Computed values

ordered Ta₀.₂Nb₀.₈C (No. 71) / r2SCAN meta-GGA / density: 9.06 g/cm³ / energy above competing phases: 12 meV/atom / cohesive energy: 7.82 eV/atom / states at Fermi level: 0.35 per eV per atom
Mg-In-Al compound Mg₃InAl (No. 62) / r2SCAN meta-GGA / interband ε2 (0.5 eV): 131 / interband ε2 (0.75 eV): 77 / interband ε2 (1 eV): 63 / interband ε2 (1.25 eV): 56 / interband ε2 (1.5 eV): 47 / interband ε2 (2 eV): 20